Formula	Space group	Functional	dip position in the reflection spectrum [nm]	R at the reflectance dip [%]
CsC8	P6222	r²SCAN	480	2
SeBr2Cl3F6	C2/m, monoclinic	r2SCAN+rVV10	500	22
RuRh4	I4/m, tetragonal	r²SCAN	390	75
Ca2LaScSe4	P2/m, monoclinic	r2SCAN+rVV10	500	10
Y2NbRu3	Cmmm, orthorhombic	r²SCAN	450	50
ZrZn12	I4/mmm, tetragonal	r²SCAN	630	54
MgAgGa4	F-43m, cubic	r²SCAN	520	72
La5Ru2Ir	I4/mcm, tetragonal	r²SCAN	390	55
Y2Sc2BiSb	I4mm, tetragonal	r2SCAN+rVV10	600	31
SrIr	Cmcm, orthorhombic	r²SCAN	650	34
Ti2SiN	P63/mmc, hexagonal	r²SCAN	670	49
Ca2Pd6Sb3	P-62m, hexagonal	r²SCAN	670	52
Ba4Ir3O10	Cmce, orthorhombic	r²SCAN	660	7
Ca2Al3Si4	Cmc21, orthorhombic	r²SCAN	400	62
YZnGe2	I4/mmm, tetragonal	r²SCAN	500	45
V2CrPd	P4/mmm, tetragonal	r²SCAN	610	53